DFT results

| formula | space group | functional | remark | B/G ratio | longitudinal wave speed c$_{L}$ [km s⁻¹] | transverse sound velocity [km s⁻¹] | average sound velocity [km s⁻¹] | Debye temperature (Θ$_{D}$) [K] | minimum phonon thermal conductivity [W m⁻¹ K⁻¹] |
|---|---|---|---|---|---|---|---|---|---|
| monoclinic MgPd$_{2}$Pt$_{4}$ | C2/m, No. 12 | DFT-r2SCAN | metallic, and in good metals electrons carry most of the heat | 2.94 | 4.33 | 2.10 | 2.36 | 283 | 0.77 |
| Cs2MgSe2 | Ibam | r2SCAN+rVV10 | - | 4.26 | 2.66 | 1.13 | 1.27 | 114 | 0.25 |
| orthorhombic Sr$_{2}$ZnBiP | Cmc2$_{1}$, No. 36 | r2SCAN+rVV10 | - | 1.67 | 3.69 | 2.13 | 2.36 | 230 | 0.47 |
| orthorhombic TaI$_{2}$Cl$_{2}$ | Immm, No. 71 | r2SCAN+rVV10 | - | 1.56 | 2.49 | 1.46 | 1.62 | 155 | 0.31 |
| rhombohedral CaCoNi$_{2}$Ga$_{4}$ | R-3m, No. 166 | DFT-r2SCAN | metallic, and in good metals electrons carry most of the heat | 1.74 | 4.92 | 2.80 | 3.11 | 371 | 0.94 |
| monoclinic La$_{6}$PtSe$_{3}$S$_{2}$ | C2/m, No. 12 | r2SCAN+rVV10 | metallic, and in good metals electrons carry most of the heat | 2.15 | 4.27 | 2.29 | 2.55 | 253 | 0.54 |
| monoclinic Ti$_{4}$TaMo | C2/m, No. 12 | DFT-r2SCAN | metallic, and in good metals electrons carry most of the heat | 2.64 | 5.26 | 2.64 | 2.96 | 343 | 0.89 |
| K2Si4O9 | P-1 | DFT-r2SCAN | - | 1.30 | 4.57 | 2.81 | 3.11 | 369 | 0.90 |
| orthorhombic Ba$_{4}$Y$_{2}$Cu$_{5}$FeO$_{14}$ | Cmmm, No. 65 | r2SCAN+U | - | 1.91 | 5.76 | 3.19 | 3.56 | 447 | 1.2 |
| monoclinic YIrF$_{7}$ | P2$_{1}$/c, No. 14 | DFT-r2SCAN | - | 1.77 | 4.24 | 2.41 | 2.67 | 329 | 0.86 |
| BiMnSnO6 | Pc | r2SCAN+U | - | 2.39 | 6.00 | 3.11 | 3.48 | 451 | 1.3 |
| Sc2IrAl3 | P63/mmc | DFT-r2SCAN | metallic, and in good metals electrons carry most of the heat | 1.38 | 6.58 | 4.00 | 4.42 | 511 | 1.2 |
| tetragonal Sc$_{2}$Mg$_{2}$Cu$_{2}$AgZn | P-4m2, No. 115 | DFT-r2SCAN | metallic, and in good metals electrons carry most of the heat | 2.11 | 5.01 | 2.70 | 3.02 | 349 | 0.87 |
| orthorhombic Cu$_{2}$HgSiSe$_{2}$S$_{2}$ | Fmm2, No. 42 | DFT-r2SCAN | - | 2.64 | 4.32 | 2.17 | 2.43 | 263 | 0.64 |
| Ba2Sr5 | C2/m | DFT-r2SCAN | metallic, and in good metals electrons carry most of the heat | 1.82 | 2.49 | 1.40 | 1.56 | 120 | 0.20 |
| LaAu3 | Fm-3m | DFT-r2SCAN | metallic, and in good metals electrons carry most of the heat | 33.9 | 2.64 | 0.44 | 0.51 | 54 | 0.25 |